First-principles data

Compound & Space group & Theory & Result \\
\hline
vacancy-ordered double perovskite K2TiCl6 & Fm-3m & GGA-PBEsol & unit cell volume 917.0 Å³; number of atoms in the cell 36 \\
monoclinic V$_{2}$MgO$_{2}$F$_{8}$ & C2/m & rVV10 & unit cell volume 371.4 Å³; number of formula units Z 2; volume per atom 14.29 Å³ \\
hexagonal PdPtGe (palladium platinum germanide) & P6$_{3}$mc & r²SCAN & unit cell volume (Z = 2) 95.90 Å³; volume per atom 15.98 Å³ \\
trigonal HfNbWC$_{3}$ (hafnium niobium tungsten carbide) & P3m1 & r2SCAN+D3(BJ) & unit cell volume 67.04 Å³; number of atoms in the cell 6 \\
monoclinic Cr$_{4}$Mn$_{2}$Al$_{3}$C$_{3}$ (chromium manganese aluminum carbide) & C2/c & r²SCAN & unit cell volume (48 atoms) 547.2 Å³ \\
monoclinic Ta$_{6}$C$_{5}$ (tantalum carbide) & C2/m & PET-MAD-S 1.6 (machine-learned potential) & unit cell volume 264.1 Å³; number of atoms in the cell 22 \\
anatase TiO2 & I41/amd & rigid-ion Morse (force field) & unit cell volume 137.0 Å³; number of formula units Z 4 \\
orthorhombic ZnAl$_{3}$SnAs$_{5}$ (zinc aluminum tin arsenide) & C222 & r²SCAN & unit cell volume 954.8 Å³; number of formula units Z 4 \\